Calculations on Ti on Zr's site next to Y on Zr's site in monoclinic ZrO2 (P21/c) with r2SCAN yield a lowest obtained energy ΔE_min at 4.56 Å defect spacing and charge -1, measured from the closest-pair configuration of 0.15 eV.
With r2SCAN, we obtain for C on N's site next to O on N's site in wurtzite AlN (P63mc) a lowest obtained energy ΔE_min at 4.37 Å defect spacing and charge 0, measured from the closest-pair configuration of 0.23 eV.
With r2SCAN, we obtain for F on O's site next to Li on Ga's site in beta-Ga2O3 (C2/m) a lowest obtained energy ΔE_min at 3.3 Å defect spacing and charge -1, measured from the closest-pair configuration of 1.06 eV, a lowest obtained energy ΔE_min at 3.55 Å defect spacing and charge -1, measured from the closest-pair configuration of 1.09 eV, a lowest obtained energy ΔE_min at 4.29 Å defect spacing and charge -1, measured from the closest-pair configuration of 0.96 eV and a lowest obtained energy ΔE_min at 4.49 Å defect spacing and charge -1, measured from the closest-pair configuration of 1.11 eV.